## Ti2CaSrO6 [Pmc21]
DFT (r2SCAN) results
E_hull: 13 meV atom⁻¹
cohesion energy: 6.47 eV atom⁻¹
crystallographic density Dx: 4.57 g cm⁻³